First-principles data

| Formula | Symmetry | Theory | Result |
|---|---|---|---|
| claudetite arsenic trioxide | - | r²SCAN | unit cell volume (20 atoms) 342.8 Å³; volume per atom 17.14 Å³ |
| tetragonal KN3 | I4/mcm | MS1 | unit cell volume 272.4 Å³; number of atoms in the cell 16 |
| I2 O1 Te1 V2 | Pmm2 | r2SCAN+rVV10 | unit cell volume 137.7 Å³; number of atoms in the cell 6 |
| Ir2 Lu1 Sc1 | Fm$\bar{3}$m | r²SCAN | unit cell volume (Z = 4) 281.3 Å³ |